Computed values

AuInHfO5 (P4212) was studied in r2SCAN, where its unit cell volume (Z = 4) equals 366.1 Å³.